Calculated properties

With r²SCAN+rVV10 with HSE06 band edges, we obtain for hexagonal K3As(0001) on a tetragonal InGaP2(100) [zincblende (110)] substrate a VBO (K3As − InGaP2) of 0.75 eV and a CBO (K3As − InGaP2) of -0.31 eV. With r²SCAN+rVV10 with HSE06 band edges, we obtain for R-3m TlSbTe2(0001) on P63mc CdBr2(0001) [4H polytype] a VBO (TlSbTe2 − CdBr2) of 3.96 eV. With r²SCAN+rVV10 with HSE06 band edges, we obtain for Immm CsS(101) on C2/m BaBiO3(111) a VBO (CsS − BaBiO3) of -0.0192 eV and a CBO (CsS − BaBiO3) of 2.10 eV. Calculations on tetragonal Si3Ge(112) [diamond structure (110)] on a hexagonal MoS2(0001) substrate with r²SCAN+rVV10 with HSE06 band edges yield a VBO (Si3Ge − MoS2) of 0.217 eV and a CBO (Si3Ge − MoS2) of -0.404 eV. With r²SCAN+rVV10 with HSE06 band edges, we obtain for tetragonal Rb2CaH4(001) on a stannite Cu2CdSnTe4(001) substrate a VBO (Rb2CaH4 − Cu2CdSnTe4) of -1.82 eV and a CBO (Rb2CaH4 − Cu2CdSnTe4) of 2.09 eV. Calculations on tetragonal AlInAs2(100) [zincblende (110)] on a tetragonal GeO2(110) substrate with r²SCAN+rVV10 with HSE06 band edges yield a VBO (AlInAs2 − GeO2) of 2.42 eV and a CBO (AlInAs2 − GeO2) of 0.07 eV. Calculations on pyrochlore La2Zr2O7(110) on a β-Ba2TiO4(10-1) substrate with r²SCAN+rVV10 with HSE06 band edges yield a VBO (La2Zr2O7 − Ba2TiO4) of 0.22 eV and a CBO (La2Zr2O7 − Ba2TiO4) of 0.00 eV. With r²SCAN+rVV10 with HSE06 band edges, we obtain for tetragonal CuGaSe2(103) on a trigonal BaMg2P2(10-11) substrate a VBO (CuGaSe2 − BaMg2P2) of -0.87 eV and a CBO (CuGaSe2 − BaMg2P2) of -1.26 eV. Calculations on I-42d CdSnP2(110) on P-4m2 AlInAs2(112) [zincblende (110)], fit 2 with r²SCAN+rVV10 with HSE06 band edges (remark: not checked against measurements) yield a VBO (CdSnP2 − AlInAs2) of -0.18 eV and a CBO (CdSnP2 − AlInAs2) of -0.38 eV. Calculations on hexagonal ZnO(10-10) on a tetragonal Ca2ZnN2(001) substrate, coincidence cell 2 with r²SCAN+rVV10 with HSE06 band edges yield a VBO (ZnO − Ca2ZnN2) of -2.41 eV and a CBO (ZnO − Ca2ZnN2) of -1.49 eV. Calculations on F-43m InSb(110) on P63mc CdS(11-20) with r²SCAN+rVV10 with HSE06 band edges yield a VBO (InSb − CdS) of 1.73 eV and a CBO (InSb − CdS) of -0.37 eV. Calculations on rhombohedral Al2O3(0001) on a tetragonal AlInP2(100) [zincblende (110)] substrate with r²SCAN+rVV10 with HSE06 band edges yield a VBO (Al2O3 − AlInP2) of -2.15 eV and a CBO (Al2O3 − AlInP2) of 3.86 eV. Calculations on P63/mmc CuAlO2(11-20) on P3121 GeO2(10-10) with r²SCAN+rVV10 with HSE06 band edges yield a VBO (CuAlO2 − GeO2) of 2.87 eV and a CBO (CuAlO2 − GeO2) of 0.941 eV. Calculations on cubic NaCl(110) on a rhombohedral LaAlO3(11-20) substrate, coincidence cell 3 with r²SCAN+rVV10 with HSE06 band edges yield a VBO (NaCl − LaAlO3) of -0.139 eV and a CBO (NaCl − LaAlO3) of 1.30 eV. Calculations on F-43m NbFeSb(110) on P41212 SiO2(100) with r²SCAN+rVV10 with HSE06 band edges yield a VBO (NbFeSb − SiO2) of 3.17 eV and a CBO (NbFeSb − SiO2) of -3.13 eV. With r²SCAN+rVV10, we obtain for P-4m2 AlGaAs2(112) [zincblende (110)] on Fd-3m Ge(110), fit 2 (remark: not checked against measurements) a VBO (AlGaAs2 − Ge) of -0.83 eV and a CBO (AlGaAs2 − Ge) of 0.17 eV.